Calculated properties

Q: What does r2SCAN+rVV10 give for ilmenite-type ZnSnO3 (R-3)?
A: The atomic volume is 11 Å3/atom.

Task: estimate the r2SCAN and r2SCAN+rVV10 result for Al₂Se₂S (Imm2) (remark: signs depend on the cell's orientation).
Answer: electro-optical coefficient r51 2.30 pm/V, electro-optical coefficient r23 -1.56 pm/V, electro-optical coefficient r42 -1.50 pm/V, electro-optical coefficient r13 1.05 pm/V and electro-optical coefficient r33 0.30 pm/V

Q: What does r2SCAN+rVV10 give for Ag (111)/K₃P (0001)?
A: The minimum distance across the interface d_min is 2.64 Å and the interface dipole barrier is 3.17 eV.

Q: What does r²SCAN give for Pt₃Ca₂Ge (R3̄m)?
A: The E_form is -1.0 eV per atom.

Q: What does MVS give for Sn₃Ru₄Sc (I4/mmm) (remark: doubtful)?
A: The density of electronic states g(E) within roughly 0.4 eV on either side of the Fermi level is 0.277 states/eV per atom.

Task: estimate the LDA result for Zr₂SbP (P6₃/mmc).
Answer: density of electronic states g(E) within roughly 0.2 eV on either side of the Fermi level 0.241 states/eV per atom

Q: What does r²SCAN give for SnGa₂Ca₅ (I4/mcm)?
A: The average QTAIM charge of Ca is 1.30 e, the average QTAIM charge of Ga is -1.90 e and the average QTAIM charge of Sn is -2.72 e.

Task: estimate the PBEsol result for Y3Bi5O4 (C2) (on the lattice of Y3Sc5O4).
Answer: density of electronic states g(E) within roughly 0.4 eV on either side of the Fermi level 0.248 states/eV per atom

Task: estimate the BLYP result for Ti₅Sr₂Ba₃O₁₅ (C2/m).
Answer: optical permittivity ε_opt 6.52

Task: estimate the M05-2X result for AgCaAs (F4̄3m) (using the CaAgSb cell parameters).
Answer: calculated direct gap E_g,dir 2.124 eV

Q: What does r²SCAN give for La2Ru3PtGe4 (P-4m2)?
A: The resistivity × MFP, worst axis is 27.6 ×10⁻¹⁶ Ω m².

Task: estimate the r2SCAN+rVV10 result for amorphous Si70N13O9H8 at 2.172 g/cm³ (remark: a learned potential made the glass).
Answer: phonon heat capacity C_v(100 K) in the harmonic approximation 0.286 kJ/(kg K), phonon heat capacity C_v(150 K) in the harmonic approximation 0.457 kJ/(kg K), phonon heat capacity C_v(200 K) in the harmonic approximation 0.589 kJ/(kg K), phonon heat capacity C_v(250 K) in the harmonic approximation 0.688 kJ/(kg K), phonon heat capacity C_v(300 K) in the harmonic approximation 0.762 kJ/(kg K) and phonon heat capacity C_v(400 K) in the harmonic approximation 0.861 kJ/(kg K)

Task: estimate the r2SCAN+rVV10 result for the Nb₆LuCl₁₈ (101̄4) surface (R3̄) (Cl-terminated, with Cl, Cl, Cl, Nb and Cl beneath).
Answer: surface energy per unit area 0.4 J m⁻²

Task: estimate the r2SCAN+U result for NiMnSc2O6 (R3).
Answer: rigidity modulus 85 GPa and modulus of elasticity 221 GPa

Q: What does r²SCAN give for InBaF₅ (C2/c)?
A: The bulk/shear modulus ratio is 3.49, the longitudinal wave velocity is 4.36 km s⁻¹, the transverse wave speed c_T is 1.98 km s⁻¹, the mean sound velocity v_m is 2.24 km s⁻¹, the T_D is 246 K and the glass limit of κ_lat is 0.63 W/mK.

Q: What does r²SCAN give for Pd3ScO6 (Cmmm)?
A: The resistivity × MFP, worst axis is 109 ×10⁻¹⁶ Ω m².